According to r2SCAN+U, Ni3ZnO7 (space group R-3) has a highest mode slope of 4.0 cm-1/GPa, a highest mode Gruneisen parameter of 0.59, a least Gruneisen parameter of modes from 50 cm-1 of 0.0 and a bulk modulus of 105 GPa.
According to DFT (r2SCAN), Mg3PdGa3Si2 (space group P-62m) has an absorption of a small sphere in water (400 to 700 nm) of 9.3 μm²/μm³ and an absorption of a small sphere in water (700 to 1350 nm) of 3.0 μm²/μm³.
At the DFT (r2SCAN) level, Sn3Zr2 (space group C2/m) shows a mean interband ε2 from 800 to 2500 nm of 38.
According to DFT (r2SCAN), Y8NTe4S3 (space group R-3m) has an electrons per atom (filled shells, Te 5p) of 4.6, a band centre from the Fermi level (filled shells, Te 5p) of -3.92 eV, an electrons per atom (filled shells, S 3p) of 4.6 and a band centre from the Fermi level (filled shells, S 3p) of -5.58 eV.
According to DFT (PBEsol), Ga2Mg2BaLi2 (space group R-3m) (in the Li2BaMg2Si2 lattice) has a density of states within about 0.2 eV of the Fermi level of 0.685 states/eV per atom.
According to DFT (r2SCAN), Ta6Zr3C8 (space group P-31m) (spin polarisation off) has a volume of 12.3 Å³ per atom.
According to r2SCAN + SOC, electrons in Cd5(BO3)3F (space group Cm) has a Seebeck coefficient at 600 K (doping 1e+18 per cm³) of -462 μV/K, a Seebeck coefficient at 600 K (doping 1e+19 per cm³) of -268 μV/K and a Seebeck coefficient at 600 K (doping 1e+20 per cm³) of -102 μV/K.
At the DFT (r2SCAN) level, AgICl6 (space group Fm-3m) shows a volume of 33.8 Å³ per atom.